Compound, Symmetry, Case, Theory, Result
Cr3Cu2S8Ti, R-3m, -, r²SCAN+SOC, "orbital moments (spins along c, Cu) 0.009 μB; orbital moments (spins along a, Cu) 0.012 μB"
C14H9ClN2O2S, P-1, -, r²SCAN+rVV10, hole mass (at 12° from [10−1]) 8.5 m_e; hole mass (at 10° from b) 40 m_e
rock-salt indium monoarsenide, Fm-3m, +2% biaxial strain in the (001) plane, DFT-HSE06, lowest optical phonon at the zone centre (negative if imaginary) 76.82 cm⁻¹
InLaMgSn, Pmmm, -, DFT-r2SCAN, resistivity times mean free path along worst axis 16.9 ×10⁻¹⁶ Ω m²
F5K2Ti, Pnma, -, r²SCAN+U and HSE06, highest polar longitudinal frequency 640 cm-1
Na2U2ZrS6, C2/m, -, DFT-r2SCAN, states at the Fermi level per eV per atom of its element (U 6d) 0.049; states at the Fermi level per eV per atom of its element (U 5f) 0.46; states at the Fermi level per eV per atom of its element (Zr 4d) 0.086; states at the Fermi level per eV per atom of its element (S 3p) 0.025
In3O2Sr9, P-3m1, -, DFT-r2SCAN, density 4.37 g/cm³; energy above competing phases 30 meV/atom; cohesive energy 3.19 eV/atom; states at Fermi level 0.63 per eV per atom
Nb3MoTe8, Pm, -, r²SCAN+rVV10, states at Fermi level with spin-orbit coupling 0.21 per eV per atom
α-GeTe, R3m, Ni on Ge's site, r²SCAN+rVV10 with HSE06 band edges, unpaired electrons (charge 0) 2; unpaired electrons (charge -2) 0.00
La3NOSe2, C2/m, -, DFT-r2SCAN, energy above hull 6 meV/atom; cohesive energy 6.08 eV/atom; density 5.91 g/cm³
NaAu3TiSe4, P-43m, -, r²SCAN+rVV10 shifted to the HSE06 gap, refractive index at long wavelengths 2.85; electronic permittivity 8.11; refractive index at 589 nm 3.25; onset of direct absorption at 1 per μm 1.52 eV; theoretical onset above band gap 0.51 eV; onset of direct absorption at 10 per μm 2.37 eV
In8RhSc2, P4/mmm, -, DFT-r2SCAN, theoretical band gap 0.00 eV